ScPSe4 (space group P-1), electrons by r2SCAN + spin-orbit coupling (remark: The undoped crystal's own electrons and holes change the coefficient by 10 μV/K or more up to 10¹⁸ per cm³ at 900 K, and the second set's often at heavier doping and lower temperature too. Those values hang on the gap, and on giving electrons and holes the same relaxation time. r2SCAN usually makes a gap too narrow. HSE06 gives these bands a gap of 1.72 eV) -> highest power factor over relaxation time (300 K) 7.3 ×10¹⁰ W/(m K² s), highest power factor over relaxation time (600 K) 15 ×10¹⁰ W/(m K² s), highest power factor over relaxation time (900 K) 21 ×10¹⁰ W/(m K² s)
Al₂ZnSeS₃ (space group P1, no. 1), CB electrons by r2SCAN + spin-orbit coupling -> highest power factor over relaxation time (with a coefficient of at least 100 microvolt per K, 300 K) 5.4 ×10¹⁰ W/(m K² s), highest power factor over relaxation time (with a coefficient of at least 100 microvolt per K, 600 K) 28 ×10¹⁰ W/(m K² s)
Tm₂O₂CN₂ (space group P3̄m1, no. 164), CB electrons by DFT-HSE06 -> highest power factor over relaxation time (300 K) 3.7 ×10¹⁰ W/(m K² s), highest power factor over relaxation time (600 K) 10 ×10¹⁰ W/(m K² s), highest power factor over relaxation time (900 K) 18 ×10¹⁰ W/(m K² s)
InI (indium(I) iodide) (space group Cmcm, no. 63), CB electrons by HSE06 + spin-orbit coupling -> highest power factor over relaxation time (with a coefficient of at least 100 microvolt per K, 300 K) 4.2 ×10¹⁰ W/(m K² s), highest power factor over relaxation time (with a coefficient of at least 100 microvolt per K, 600 K) 13 ×10¹⁰ W/(m K² s), highest power factor over relaxation time (with a coefficient of at least 100 microvolt per K, 900 K) 67 ×10¹⁰ W/(m K² s)
Bi₂Te₂Se (space group P2₁/m, no. 11), p-type carriers by r2SCAN + spin-orbit coupling (remark: The undoped crystal's own electrons and holes change the coefficient by 10 μV/K or more up to 10¹⁹ per cm³ at 300 K, up to 10²⁰ at 600 K and up to 10²¹ at 900 K, and the second set's often at heavier doping and lower temperature too. Those values, of which some even have their sign reversed, hang on the gap, and on giving electrons and holes the same relaxation time. r2SCAN usually makes a gap too narrow. HSE06 gives these bands a gap of 0.17 eV) -> highest power factor over relaxation time (300 K) 17 ×10¹⁰ W/(m K² s), highest power factor over relaxation time (600 K) 23 ×10¹⁰ W/(m K² s), highest power factor over relaxation time (900 K) 24 ×10¹⁰ W/(m K² s)
SrCd2As2 (space group P-3m1), holes by HSE06 + spin-orbit coupling -> highest power factor over relaxation time (300 K) 4.7 ×10¹⁰ W/(m K² s), highest power factor over relaxation time (600 K) 18 ×10¹⁰ W/(m K² s), highest power factor over relaxation time (900 K) 37 ×10¹⁰ W/(m K² s)
MgTa₂O₆ (magnesium tantalate) (space group Pbcn, no. 60), CB electrons by r2SCAN + spin-orbit coupling -> highest power factor over relaxation time (300 K) 14 ×10¹⁰ W/(m K² s), highest power factor over relaxation time (600 K) 19 ×10¹⁰ W/(m K² s), highest power factor over relaxation time (900 K) 19 ×10¹⁰ W/(m K² s)
CdSnAsP (space group I212121), holes by HSE06 + spin-orbit coupling -> highest power factor over relaxation time (with a coefficient of at least 100 microvolt per K, 300 K) 7.3 ×10¹⁰ W/(m K² s), highest power factor over relaxation time (with a coefficient of at least 100 microvolt per K, 600 K) 31 ×10¹⁰ W/(m K² s)